With r2SCAN+rVV10, we obtain for an AuSn(0001) (P6_3/mmc)/copper germanium telluride (101) (Imm2) stack a minimum atom–atom distance between film and substrate of 2.54 angstrom.
With r2SCAN+rVV10, we obtain for a NbRh3(100) (Pm-3m)/copper aluminum ditelluride (001) (I-42d) stack a minimum atom–atom distance between film and substrate of 2.45 angstrom and an interfacial dipole of -0.0236 eV.
Calculations on a diiron boride (101) (I4/mcm)/Ba3P14(010) (P2_1/c) stack with r2SCAN+rVV10 yield a minimum atom–atom distance between film and substrate of 1.98 angstrom and an interfacial dipole of -0.03 eV.
Calculations on a Pd7Se4(100) (P2_12_12)/GST124(0001) (R-3m) stack with r2SCAN+rVV10 yield a minimum atom–atom distance between film and substrate of 2.56 angstrom and an interfacial dipole of 0.29 eV.
With r2SCAN+rVV10, we obtain for an iridium(111) (Fm-3m)/aluminum phosphate (10-10) (P3_121) stack a minimum atom–atom distance between film and substrate of 2.08 angstrom and an interfacial dipole of -1.50 eV.
With r2SCAN+rVV10, we obtain for a magnesium diboride (10-11) (P6/mmm)/barium hexafluorotitanate (11-20) (R-3m) stack a minimum atom–atom distance between film and substrate of 1.57 angstrom and an interfacial dipole of -0.99 eV.
Calculations on a dysprosium dihydride (111) (Fm-3m)/scandium oxysulfide (0001) (P6_3/mmc) stack with r2SCAN+rVV10 yield a minimum atom–atom distance between film and substrate of 2.09 angstrom and an interfacial dipole of -0.12 eV.
Calculations on a silver(110) (Fm-3m)/tricalcium tungstate (001) (P2_1/c) stack, coincidence cell 4 with r2SCAN+rVV10 yield a minimum atom–atom distance between film and substrate of 2.19 angstrom and an interfacial dipole of 1.45 eV.
Calculations on a zirconium trialuminide (001) (I4/mmm)/beryllium telluride (100) (F-43m) stack with r2SCAN+rVV10 yield a minimum atom–atom distance between film and substrate of 2.65 angstrom and an interfacial dipole of -1.01 eV.
With r2SCAN+rVV10, we obtain for a tungsten mononitride (0001) (P-6m2)/strontium carbonate (100) (Pnma) stack a minimum atom–atom distance between film and substrate of 2.07 angstrom and an interfacial dipole of 2.00 eV.
With r2SCAN+rVV10, we obtain for an yttrium hexaboride (110) (Pm-3m)/thorium oxysulfide (001) (P4/nmm) stack a minimum atom–atom distance between film and substrate of 1.99 angstrom and an interfacial dipole of -1.39 eV.
With r2SCAN+rVV10, we obtain for a ZrRu(110) (Pm-3m)/aluminum nitride (10-10) (P6_3mc) stack a minimum atom–atom distance between film and substrate of 2.20 angstrom and an interfacial dipole of 0.271 eV.
With r2SCAN+rVV10, we obtain for a chromium dioxide (100) (P4_2/mnm)/barium orthoplumbate (001) (I4/mmm) stack a minimum atom–atom distance between film and substrate of 2.64 angstrom and an interfacial dipole of 2.43 eV.
With r2SCAN+rVV10, we obtain for a Zr5Al3C(10-10) (P6_3/mcm)/Ca3SnO(110) (Pm-3m) stack a minimum atom–atom distance between film and substrate of 2.82 angstrom and an interfacial dipole of 2.72 eV.
Calculations on Pnma TiB(001) on Pbam PbZrO3(001) with r2SCAN+rVV10 yield a minimum atom–atom distance between film and substrate of 1.51 angstrom and an interfacial dipole of 1.28 eV.
Calculations on a tungsten mononitride (10-10) (P-6m2)/lanthanum vanadate (011) (P2_1/c) stack with r2SCAN+rVV10 yield a minimum atom–atom distance between film and substrate of 2.01 angstrom and an interfacial dipole of 0.72 eV.
Calculations on P63/mmc Be(0001) on R-3m Bi2Te3(0001) with r2SCAN+rVV10 yield a minimum atom–atom distance between film and substrate of 2.98 angstrom and an interfacial dipole of 0.654 eV.
Calculations on an yttrium disilicide (001) (I4_1/amd)/beryllium oxide (10-10) (P6_3mc) stack with r2SCAN+rVV10 yield a minimum atom–atom distance between film and substrate of 2.06 angstrom and an interfacial dipole of 0.86 eV.
Calculations on a titanium nitride (100) (Fm-3m)/dicopper tin trisulfide (010) (Cc) stack with r2SCAN+rVV10 yield a minimum atom–atom distance between film and substrate of 2.49 angstrom and an interfacial dipole of -2.17 eV.
Calculations on a lanthanum hexaboride (111) (Pm-3m)/silicon nitride (10-10) (P6_3/m) stack with r2SCAN+rVV10 yield a minimum atom–atom distance between film and substrate of 1.55 angstrom and an interfacial dipole of -1.37 eV.
With r2SCAN+rVV10, we obtain for a NdHg(100) (Pm-3m)/lithium orthotantalate (001) (C2/c) stack a minimum atom–atom distance between film and substrate of 2.46 angstrom and an interfacial dipole of 0.64 eV.
Calculations on a Ta3Al2C(100) (P4_132)/lead telluride (100) (Fm-3m) stack with r2SCAN+rVV10 yield a minimum atom–atom distance between film and substrate of 2.47 angstrom.
With r2SCAN+rVV10, we obtain for a zirconium trialuminide (001) (I4/mmm)/thorium oxytelluride (001) (P4/nmm) stack a minimum atom–atom distance between film and substrate of 3.07 angstrom and an interfacial dipole of -0.36 eV.
Calculations on a LaCd(111) (Pm-3m)/alumina(0001) (R-3c) stack with r2SCAN+rVV10 yield a minimum atom–atom distance between film and substrate of 2.49 angstrom and an interfacial dipole of 0.222 eV.